Computed values

intermetallic LiAl5 (space group Cmcm, orthorhombic) was studied in r2SCAN meta-GGA, where its principal plasma energy ratio ħω_p,mid/ħω_p,max equals 0.98, its solar absorptance αs (flat surface) equals 13 %, its luminous transmittance in daylight (10 nm film) equals 9 %, its plasmonic figure of merit −ε′/ε″ at 633 nm equals 1.62, its 633 nm reflectivity equals 86 % and its difference in %R between polarizations (λ = 633 nm) equals 8 points. Within r2SCAN meta-GGA, tetragonal tin monophosphide (remark: metallic, and in good metals electrons carry most of the heat) is found to have a κe (Wiedemann–Franz, 300 K) of 86 W/m·K, a B/G of 1.57, a P-wave velocity VP of 4.70 km s⁻¹, a sound velocity vT (shear mode) of 2.76 km s⁻¹, an average elastic wave velocity vm of 3.06 km s⁻¹, a ΘD of 323 K and a minimum lattice thermal conductivity κ_min of 0.72 W/m·K. SrCa3S4 (space group P4/mmm) (-0.75% uniaxial strain along [110]) was studied in DD-r2SCANH, where its calculated E_gap equals 4.2 eV. a-Al2O3-SrO (molar ratio 39.9:60.1) was studied in r2SCAN+rVV10 (remark: a learned potential made the glass), where its vibrational specific heat (harmonic, T = 100 K) equals 0.241 J/g·K, its vibrational specific heat (harmonic, T = 150 K) equals 0.353 J/g·K, its vibrational specific heat (harmonic, T = 200 K) equals 0.440 J/g·K, its vibrational specific heat (harmonic, T = 250 K) equals 0.508 J/g·K, its vibrational specific heat (harmonic, T = 300 K) equals 0.561 J/g·K and its vibrational specific heat (harmonic, T = 400 K) equals 0.632 J/g·K. K4Ba2SnP4 (potassium barium tin phosphide) (space group Cc, monoclinic) was studied in r2SCAN+rVV10, where its electron DOS effective mass equals 0.31 mₑ, its effective density of states for electrons at T = 300 K equals 4.3e+18 cm^-3, its energy separation to the next conduction band equals 0.84 eV, its hole effective mass equals 3.3 mₑ, its mh* (DOS) equals 4.7 mₑ and its effective density of states for holes at T = 300 K equals 2.5e+20 cm^-3. Al2In2PAsSb2 (space group Amm2, orthorhombic) was studied in PBEsol+D3(BJ), where its calculated minimum direct energy gap equals 0.160 eV. The (Mg_Al–Mg_Al) defect complex in rhombohedral LAO (space group R-3c, rhombohedral) was studied in r2SCAN meta-GGA (remark: a level of Mg_Al–Mg_Al may be missing), where its Eb for Mg_Al⁻¹ + Mg_Al⁻¹ -> (Mg_Al–Mg_Al)⁻² (positive if bound) equals -0.27 eV. Sr2PaNpO8 (strontium protactinium neptunium oxide) (space group P2/m, monoclinic) was studied in HSE06 hybrid DFT, where its calculated E_gap equals 2.6 eV. K2GaI3 (space group Immm) was studied in r2SCAN+rVV10 shifted to the HSE06 gap, where its zero-frequency electronic refractive index equals 2.00, its optical permittivity ε_opt equals 3.98, its index of refraction at 589 nm equals 2.10, its birefringence in the long-wavelength limit equals 0.059, its birefringence at 589 nm equals 0.109 and its Abbe's number equals 12. intermetallic Sr2PtZn (space group R3m, rhombohedral) was studied in DFT-LDA, where its volume per atom equals 31 Å³/atom. A boron-for-zinc substitution in wurtzite zinc monoxide (in the growth that favours it most) was studied in r2SCAN with HSE06 band edges (remark: further charges may be stable), where its defect formation energy at mid-gap equals -0.25 eV. Within r2SCAN meta-GGA, Sr2OIBr (space group Ima2, orthorhombic) (-0.75% biaxial strain in the (100) plane) (remark: without LO-TO splitting) is found to have an ω_max(Γ) of 466 cm^-1.